Compound	Symmetry	Functional	Result
Cs2BaCu2F7	I4/mmm	r2SCAN+U	minimum Cu–F interatomic distance 1.99 Å; minimum Ba–F interatomic distance 2.78 Å; minimum Cs–F interatomic distance 3.04 Å
Np1 Pd1 Rb1 Se3	#11	r2SCAN+rVV10	minimum Pd–Se interatomic distance 2.47 Å; minimum Np–Se interatomic distance 2.80 Å; minimum Rb–Se interatomic distance 3.47 Å
Pb1 Po4 Tm4	#12	r2SCAN+rVV10	minimum Tm–Pb interatomic distance 3.02 Å; minimum Tm–Po interatomic distance 3.09 Å
Co2 H12 Ra3	#164	r2SCAN	minimum Co–H interatomic distance 1.53 Å; minimum Ra–H interatomic distance 2.77 Å
Mn1 Si1 Te3	#148	r2SCAN+rVV10	Si–Si nearest-neighbor distance 2.29 Å; minimum Si–Te interatomic distance 2.51 Å; minimum Mn–Te interatomic distance 2.84 Å
Bi2 Li2 Na1 Pu1	#164	r2SCAN+rVV10	minimum Li–Bi interatomic distance 2.85 Å; minimum Na–Li interatomic distance 3.01 Å; minimum Pu–Bi interatomic distance 3.30 Å
C12H6O4S4	P21/c	r2SCAN+rVV10	minimum C–H interatomic distance 1.08 Å; C–C nearest-neighbor distance 1.36 Å; minimum O–S interatomic distance 1.45 Å; minimum C–S interatomic distance 1.71 Å
Al6 La2 Ni1 Si4	#166	r2SCAN	minimum Ni–Al interatomic distance 2.39 Å; minimum Al–Si interatomic distance 2.49 Å; minimum La–Si interatomic distance 3.04 Å
Al7 Mg3 Rh2	#15	r2SCAN	minimum Rh–Al interatomic distance 2.44 Å; minimum Mg–Rh interatomic distance 2.64 Å
Hf2TiPd4As4	Pm	r2SCAN	minimum Pd–As interatomic distance 2.47 Å; minimum Ti–As interatomic distance 2.53 Å; minimum Hf–As interatomic distance 2.73 Å
Au6 Sn1 Y1	#12	r2SCAN	Au–Au nearest-neighbor distance 2.89 Å; minimum Au–Sn interatomic distance 2.90 Å; minimum Y–Au interatomic distance 2.99 Å
As2 Eu2 O8 Sr1	#166	r2SCAN	minimum As–O interatomic distance 1.68 Å; minimum Eu–O interatomic distance 2.40 Å; minimum Sr–O interatomic distance 2.60 Å
Ba1 Cl5 Sm1	#15	r2SCAN+rVV10	minimum Sm–Cl interatomic distance 2.76 Å; minimum Ba–Cl interatomic distance 3.17 Å
B2 HoRh	-	r2SCAN	minimum Ho–Rh interatomic distance 2.93 Å
Br8 Ce3 Na1	#166	r2SCAN+U	minimum Ce–Br interatomic distance 2.99 Å; minimum Na–Br interatomic distance 3.00 Å
Cs1 F10 La3	#225	r2SCAN	minimum La–F interatomic distance 2.36 Å; minimum Cs–F interatomic distance 3.01 Å
C2 Hf3 Nb1 Sn2	#156	r2SCAN	minimum Nb–C interatomic distance 2.25 Å; minimum Hf–C interatomic distance 2.26 Å; minimum Nb–Sn interatomic distance 2.98 Å; minimum Hf–Sn interatomic distance 3.05 Å
Au2 La3 Sn2	#12	r2SCAN	Au–Au nearest-neighbor distance 2.85 Å; minimum Au–Sn interatomic distance 2.87 Å; minimum La–Au interatomic distance 3.11 Å
C10H13CuN3O6	P-1	r2SCAN+rVV10	minimum N–Cu interatomic distance 1.95 Å
NaLiCdF4	Imma	r2SCAN	minimum Li–F interatomic distance 1.94 Å; minimum Cd–F interatomic distance 2.19 Å; minimum Na–F interatomic distance 2.27 Å
La1 Ru1 Zn11	#12	r2SCAN	minimum Ru–Zn interatomic distance 2.54 Å; Zn–Zn nearest-neighbor distance 2.54 Å; minimum La–Zn interatomic distance 3.20 Å
As2 Cd1 Mg1 Rb2	#115	r2SCAN+rVV10	minimum Cd–As interatomic distance 2.76 Å; minimum Mg–As interatomic distance 2.76 Å; minimum Rb–As interatomic distance 3.51 Å
Cu1 Li4 O6 W1	#5	r2SCAN	minimum W–O interatomic distance 1.90 Å; minimum Cu–O interatomic distance 1.95 Å; minimum Li–O interatomic distance 2.03 Å
Ga2 S5 Sr2	#61	r2SCAN	minimum Ga–S interatomic distance 2.23 Å; minimum Sr–S interatomic distance 2.96 Å